Ra₃Ir₂H₁₂ [P3̄m1]; DFT (r2SCAN); in-plane (ab) hole effective mass 18 m_0; c-axis hole mass m_h,c 14 m_0
Fr₂NbAtBr₅ [I4mm]; r²SCAN+rVV10; in-plane (ab) hole effective mass 1.7 m_0; c-axis hole mass m_h,c 1.8 m_0
Fr₂PtPo₂ [Immm]; r²SCAN+rVV10; hole effective mass along the b axis 0.44 m_0; hole effective mass along a 1.1 m_0; c-axis hole mass m_h,c 1.3 m_0
Tl₂CdGeS₄ [I4̄2m]; r²SCAN+rVV10; in-plane (ab) hole effective mass 0.51 m_0; c-axis hole mass m_h,c 4.0 m_0